[r2SCAN] Y4IrCu3 (space group Pmm2): √⟨v_F²⟩ = 3.93 10⁵ m/s, plasma frequency ωp along a = 3.71 eV, plasma energy along the b direction = 4.07 eV, plasma energy along the c direction = 2.09 eV